Simulation summary

* SnTl6Br8 [R-3]: r²SCAN+rVV10 unit cell volume (hexagonal axes) 1567 Å³, number of atoms in the cell 45
* Hf5Zn [Cmmm]: DFT (PBEsol) unit-cell volume (Z = 2) 241.0 Å³
* beta-molybdenum disilicide: PET-OMat-S+D3(BJ) (machine-learned potential) cell volume V 117.6 Å³, number of formula units Z 3
* Ga5P2As3 [I-4m2]: MACE-MPA-0 (machine-learned potential) conventional cell volume (20 atoms) 449.8 Å³, volume per atom 22.49 Å³
* RuRbCs2F6 [Fm-3m]: DFT (r2SCAN) volume of the conventional unit cell 802.0 Å³, number of atoms in the cell 40, volume per atom 20.05 Å³
* MAX-phase GaMo2C: DFT (PBEsol) unit-cell volume 104.1 Å³, number of atoms in the cell 8
* c-boron nitride: DFT (PBE) unit-cell volume 47.66 Å³, number of atoms in the cell 8
* TbN [Fm-3m]: r²SCAN+D3 conventional cell volume (Z = 4) 118.4 Å³
* 1T-zirconium(IV) sulfide: r²SCAN+D4 conventional cell volume 69.63 Å³, number of atoms in the cell 3
* ZrIn2N2S2 [P-6m2]: DFT (PBE) unit cell volume (7 atoms) 127.4 Å³, volume per atom 18.20 Å³
* Ni2Lu4B3C4 [I4/mmm]: DFT (r2SCAN) cell volume V (Z = 2) 314.1 Å³
* SnGe2O6 [C2]: MACE-MPA-0 (machine-learned potential) conventional cell volume (Z = 2) 282.9 Å³
* PtS (platinum monosulfide) [P4_2/m]: PET-OMAD-S (machine-learned potential) volume of the unit cell (16 atoms) 269.4 Å³
* GaTi4C2O [P-6m2]: DFT (r2SCAN) unit cell volume (8 atoms) 93.99 Å³
* TiWSi3C5 [P3m1]: HISS unit cell volume 112.0 Å³, number of atoms in the cell 10
* Co3Ni2Ir3 [C2/m]: DFT (r2SCAN) unit cell volume 196.8 Å³, number of formula units Z 2
* WYBaNaO6 [F-43m]: BLYP unit cell volume 601.4 Å³, number of formula units Z 4
* Al4Ti [R-3m]: EAM (force field) unit cell volume (hexagonal axes, Z = 3) 255.1 Å³
* B4SbAs3 [P-43m]: GFN1-xTB (tight binding) conventional cell volume (8 atoms) 110.7 Å³, volume per atom 13.83 Å³
* AgBiSe2 (silver bismuth selenide) [P3m1]: MACE-MPA-0 (machine-learned potential) unit-cell volume 131.2 Å³, number of formula units Z 1
* Ge3Te2Cl6 [P-1]: r²SCAN+rVV10 volume of the unit cell 2085 Å³, number of formula units Z 6
* HfZrTiS6 [R3]: DFT-LDA volume of the conventional unit cell (hexagonal axes, Z = 3) 531.0 Å³
* PdHf4C3 [R-3m]: DFT (r2SCAN) volume of the unit cell (hexagonal axes, Z = 3) 338.9 Å³
* CaGeTe2 [R-3m]: hybrid DFT (HSE06) volume of the unit cell (hexagonal axes) 356.3 Å³, number of formula units Z 3